## BaWO3 (Pm-3m, No. 221)
PET-OMAD-S (machine-learned potential) results
unit cell volume: 65.38 Å³
number of atoms in the cell: 5

## chromium difluoride (P2_1/c, No. 14)
r2SCAN+rVV10 results
unit cell volume: 76.68 Å³
number of atoms in the cell: 6

## NbTiRuC (P-6m2)
DFT (r2SCAN) results
unit cell volume: 105.4 Å³
number of formula units Z: 2
volume per atom: 13.18 Å³

## NaNbS6 (Cc, No. 9)
DFT (r2SCAN) results
unit cell volume: 691.8 Å³
number of atoms in the cell: 32

## ordered PBr0.5Cl3.5 (Cm, No. 8)
r2SCAN+D4 results
unit cell volume: 609.0 Å³
number of atoms in the cell: 20

## B4N3P (P3m1)
GFN1-xTB (tight binding) results
unit cell volume (Z = 1): 58.67 Å³

## HoPt3 (Pm-3m)
DFT (r2SCAN) results
unit cell volume: 67.72 Å³
number of formula units Z: 1
volume per atom: 16.93 Å³

## CaBe2As2 (P-3m1, No. 164)
DFT (r2SCAN) results
unit cell volume (Z = 1): 88.58 Å³